ScAgV2O7 (C2) was studied in PET-OMat-S (machine-learned potential), where its volume of the unit cell equals 315.5 Å³, its number of atoms in the cell equals 22 and its volume per atom equals 14.34 Å³.
YCo3B2 (#191) was studied in rVV10, where its cell volume V equals 66.24 Å³, its number of formula units Z equals 1 and its volume per atom equals 11.04 Å³.
Within r²SCAN, Tl2GeO3 (#62) is found to have a unit-cell volume (Z = 4) of 453.6 Å³.
Pd2ZnSi2 (C2/m) was studied in mBEEF, where its volume of the unit cell (10 atoms) equals 157.1 Å³.
Ag7Ga5 (#12) was studied in r²SCAN, where its unit cell volume (24 atoms) equals 407.5 Å³.
Within r²SCAN+U, Na3CeBr6 (#5) is found to have a unit-cell volume (Z = 2) of 653.4 Å³ and a volume per atom of 32.67 Å³.
Within GGA-PBEsol, YMgAl (Imma) is found to have a unit cell volume of 266.3 Å³ and a number of atoms in the cell of 12.
Zr2VCo2Cu (#11) was studied in GGA-PBEsol, where its volume of the conventional unit cell equals 170.5 Å³, its number of atoms in the cell equals 12 and its volume per atom equals 14.20 Å³.
hcp Cs was studied in LDA, where its conventional cell volume (2 atoms) equals 202.7 Å³ and its volume per atom equals 101.3 Å³.
Within GGA-PBEsol, Cs2SrMgBi2 (#115) is found to have a unit cell volume of 255.6 Å³ and a number of atoms in the cell of 6.
LaLuO3 (Pnma) was studied in GGA-PBEsol, where its cell volume (Z = 4) equals 288.2 Å³ and its volume per atom equals 14.41 Å³.
Within revPBE+D3, B20 CrSi is found to have a volume of the conventional unit cell (8 atoms) of 91.92 Å³.
Within MACE-MPA-0 (machine-learned potential), Cd6As3Bi (#166) is found to have a unit-cell volume (hexagonal axes) of 836.3 Å³ and a number of formula units Z of 3.
AgNCO (#8) was studied in PBEsol+D3(BJ), where its unit cell volume equals 410.2 Å³ and its number of atoms in the cell equals 32.
Within LDA, YSc4N5 (#12) is found to have a unit cell volume of 231.0 Å³ and a number of atoms in the cell of 20.
Within GGA-PBEsol, Sn2SeTe (#123) is found to have a unit cell volume of 114.7 Å³, a number of formula units Z of 1 and a volume per atom of 28.67 Å³.
Within r²SCAN, V2MnSi6 (#21) is found to have a cell volume of 217.8 Å³ and a number of atoms in the cell of 18.
DyAl2Si2 (P-3m1) was studied in r²SCAN (remark: not the ground state), where its cell volume (Z = 1) equals 101.6 Å³ and its volume per atom equals 20.31 Å³.
AuCl (#225) was studied in SevenNet-0 (machine-learned potential), where its unit cell volume equals 180.1 Å³ and its number of atoms in the cell equals 8.
ordered CdS0.25Se0.25Te0.5 (#156) was studied in GGA-PBEsol, where its unit cell volume equals 241.1 Å³ and its number of atoms in the cell equals 8.
Within r²SCAN+D3(BJ)-ATM+SOC, La2S3 (#148) is found to have a unit cell volume (hexagonal axes, 30 atoms) of 936.2 Å³.
monoclinic Li2ZrO3 (#15) was studied in optB86b-vdW, where its volume of the unit cell (Z = 4) equals 242.6 Å³.
Pb2NiF6 (#139) was studied in r²SCAN+U+rVV10, where its unit cell volume (18 atoms) equals 239.4 Å³.
scheelite-type SrMoO4 (#88) was studied in GGA-PBEsol, where its unit cell volume (Z = 4) equals 344.5 Å³ and its volume per atom equals 14.36 Å³.